Calculated properties

Task: estimate the r²SCAN result for Sr2ZnN2 (strontium zinc nitride) (I4/mmm).
Answer: total magnetic moment per formula unit 0.00 μB